WVS4 (Pmmn), sheet, 1 layer
functional: optB88-vdW
cleavage energy E_cl: 0.52 J m⁻²

Al8Te2Se3S3 (Cm), sheet, 1 layer
functional: PET-OMAD-S+D3(BJ) (machine-learned potential)
cleavage energy E_cl: 0.43 J m⁻²

Sb2Te3 (R-3m), sheet, 2 layers
functional: PET-OMat-S+D3(BJ) (machine-learned potential)
cleavage energy E_cl: 0.39 J m⁻²

ordered In0.5Ga0.5S (R3m), freestanding sheet, 1 layer
functional: r2SCAN+D3(BJ)
cleavage energy E_cl: 0.27 J m⁻²

Bi2BrI5 (Cm), sheet, 1 layer
functional: PBE+D3(BJ)
cleavage energy E_cl: 0.19 J m⁻²

tetradymite-type Sb2SeTe2, freestanding sheet, 3 layers
functional: PET-OMat-S+D3(BJ) (machine-learned potential)
cleavage energy E_cl: 0.40 J m⁻²

1T-TiSe2, freestanding sheet, 2 layers
functional: PBE+D3(BJ)
cleavage energy E_cl: 0.60 J m⁻²

Sn2HfSe6 (C2/m), freestanding sheet, 2 layers
functional: PBE+D3(BJ)
cleavage energy E_cl: 0.37 J m⁻²

CdPbTe2 (R3m), freestanding sheet, 3 layers
functional: LDA
cleavage energy E_cl: 0.25 J m⁻²

TiSeTe (P3m1), freestanding sheet, 1 layer
functional: LDA
cleavage energy E_cl: 0.28 J m⁻²

HfSeTe (P3m1), freestanding sheet, 2 layers
functional: r2SCAN+D3(BJ)
cleavage energy E_cl: 0.35 J m⁻²

CuSnO2 (Cm), freestanding sheet, 1 layer
functional: r2SCAN+rVV10
cleavage energy E_cl: 0.47 J m⁻²